{"compound": "triclinic Ag7C32N24Rh", "space_group": "P1, #1", "method": "r2SCAN+D4", "unit-cell volume [Å³]": 974.1, "number of formula units Z": 1}
{"compound": "trigonal C3NbTa2", "space_group": "P-3m1, #164", "method": "PET-OMat-S (machine-learned potential)", "volume of the unit cell [Å³]": 67.80, "number of atoms in the cell": 6}
{"compound": "hexagonal Al4N12Y15", "space_group": "P63/m, #176", "method": "r2SCAN", "unit cell volume (62 atoms) [Å³]": 1025, "volume per atom [Å³]": 16.54}
{"compound": "GaScIn2N4", "space_group": "Cmmm", "method": "PET-OMat-S (machine-learned potential)", "conventional cell volume (16 atoms) [Å³]": 191.0}
{"compound": "hexagonal B4Co6YZr", "space_group": "P6/mmm, #191", "method": "MACE-MPA-0 (machine-learned potential)", "conventional cell volume (12 atoms) [Å³]": 126.4}
{"compound": "Ti3B8O6N8", "space_group": "P-1", "method": "r2SCAN", "cell volume (75 atoms) [Å³]": 743.2, "volume per atom [Å³]": 9.910}
{"compound": "α-molybdenum diboride", "method": "PBEsol", "unit cell volume [Å³]": 25.84, "number of formula units Z": 1, "volume per atom [Å³]": 8.614}
{"compound": "trigonal As2CaO6", "space_group": "P-31m, #162", "method": "optB86b-vdW", "unit cell volume [Å³]": 104.5, "number of atoms in the cell": 9, "volume per atom [Å³]": 11.61}
{"compound": "zinc-blende SiSn", "method": "LDA", "unit-cell volume [Å³]": 214.0, "number of formula units Z": 4}
{"compound": "monoclinic As2IrMgSe6", "space_group": "P21/m, #11", "method": "r2SCAN+rVV10", "unit-cell volume [Å³]": 881.6, "number of atoms in the cell": 40}
{"compound": "monoclinic Ni3Pt7", "space_group": "C2/m, #12", "method": "r2SCAN", "volume of the unit cell (Z = 2) [Å³]": 282.0}
{"compound": "AlSb", "space_group": "F-43m", "method": "PBE+D3", "cell volume (8 atoms) [Å³]": 238.2}
{"compound": "RbPb2VCl8", "space_group": "P2/m", "method": "r2SCAN+U+rVV10", "unit cell volume [Å³]": 353.8, "number of atoms in the cell": 12, "volume per atom [Å³]": 29.48}
{"compound": "ZrMoGe4", "space_group": "Cmmm", "method": "OFR2", "conventional cell volume [Å³]": 195.6, "number of atoms in the cell": 12, "volume per atom [Å³]": 16.30}
{"compound": "InAl2PAs2", "space_group": "I-4m2", "method": "GFN1-xTB (tight binding)", "unit cell volume [Å³]": 279.2, "number of atoms in the cell": 12}
{"compound": "Mg4Cu3AgAl4", "space_group": "P2/m", "method": "r2SCAN", "unit cell volume [Å³]": 194.3, "number of formula units Z": 1}
{"compound": "monoclinic CaNi4O4S4", "space_group": "C2/m, #12", "method": "r2SCAN", "cell volume (26 atoms) [Å³]": 349.9}
{"compound": "Hg2AuAlTe4", "space_group": "I-42m", "method": "r2SCAN+rVV10", "cell volume [Å³]": 513.1, "number of atoms in the cell": 16, "volume per atom [Å³]": 32.07}
{"compound": "orthorhombic BiCuS2SeSr", "space_group": "Cmcm, #63", "method": "PBEsol", "unit cell volume (24 atoms) [Å³]": 558.0, "volume per atom [Å³]": 23.25}
{"compound": "FeZrCl6", "space_group": "P-31c", "method": "r2SCAN+rVV10", "unit cell volume (Z = 2) [Å³]": 391.8}
{"compound": "VTcAl", "space_group": "P-3m1", "method": "r2SCAN", "unit cell volume [Å³]": 83.58, "number of atoms in the cell": 6}
{"compound": "rhombohedral Ag2AlInSc4", "space_group": "R-3m, #166", "method": "PET-OMat-S (machine-learned potential)", "cell volume (hexagonal axes, 24 atoms) [Å³]": 502.5}
{"compound": "orthorhombic gold dioxide (AuO2)", "space_group": "Cmcm, #63", "method": "rVV10", "unit-cell volume (12 atoms) [Å³]": 164.7, "volume per atom [Å³]": 13.72}
{"compound": "monoclinic BaPtSb2", "space_group": "P2/m, #10", "method": "MACE-MPA-0 (machine-learned potential)", "conventional cell volume [Å³]": 123.3, "number of formula units Z": 1}